Simulation summary

| Formula | Symmetry | Theory | Remark | Result |
|---|---|---|---|---|
| Re7Os2Pt | Amm2 | DFT (r2SCAN) | - | total magnetic moment 0.00 μB/formula unit |
| PdRuAs2Se2 | P21/c | r2SCAN+rVV10 | - | total magnetic moment 0.00 μB per formula unit |
| Pt3Te2 | Cmcm | r2SCAN+rVV10 | - | magnetic moment 0.00 μB per formula unit |
| LiYbFeF6 | P-1 | r2SCAN+U | - | magnetic moment per formula unit 0.00 μB |
| CrPt12Zn3 | P4/mmm | hybrid DFT (HSE06) | another spin order may be lower | total magnetic moment 2.53 μB per formula unit |
| TlCuMn3Se4 | Cmme | DFT (r2SCAN) | - | total spin moment 0.00 μB per formula unit |
| LiTlSb | F-43m | DFT (r2SCAN) | - | net moment per formula unit 0.00 μB |
| Tl2HgPaBr6 | P1 | r2SCAN+rVV10 | - | M_tot 1.0 μB per formula unit |
| Bi2Sb2S3 | R-3m | r2SCAN+D4 | - | net magnetisation per formula unit 0.00 μ_B |
| Ca3FeRuO8 | R3m | hybrid DFT (HSE06) | another spin order may be lower | net magnetic moment 6.00 μB/formula unit |
| InBS3 | C2/c | r2SCAN+rVV10 | - | total spin moment 0.00 μB per formula unit |
| HoTiGe | P4/nmm | DFT (PBEsol) | - | magnetic moment per formula unit 3.60 μB |